Simulation summary

| formula | symmetry | case | experiment | theory | result |
|---|---|---|---|---|---|
| RhCu4Zn | C2/m | - | - | DFT (r2SCAN) | mean Bader atomic volume of rhodium 15.8 Å3; mean Bader atomic volume of copper 11.5 Å3; mean Bader atomic volume of zinc 11.3 Å3 |
| wurtzite-derived zinc silicon nitride | - | under biaxial strain of +1% in the (001) plane | ZnSiN2 (Pna21): refractive index 2.18 (film, at 676.4 nm, in the basal plane, TM guided mode, assumed to be n_y) | DFT (r2SCAN) | lowest optical-branch frequency at the BZ center (negative for an imaginary mode) 143.1 cm⁻¹; ⟨ε∞⟩ 4.815; long-wavelength refractive index n∞ averaged over polarisation directions 2.194 |
| CrSnO4 | C2/m, monoclinic | - | - | r2SCAN+U | avg. Bader charge (Cr) 2.12 e; avg. Bader charge (Sn) 2.62 e; avg. Bader charge (O) -1.18 e |
| Ta3Mo2Pt | P4/mmm, tetragonal | - | - | DFT (r2SCAN) | ⟨ε2^inter⟩ (800–2500 nm) 42 |